Computed values

crystal	space group	functional	width of the clear window above the lowest plasmon [eV]	width of the hyperbolic range of photon energy [eV]	chroma C*	lightness L*	redness a*	yellowness b*
Y2ZrN3	No. 12	DFT (r2SCAN)	0.71	0.00	52	34	46	-24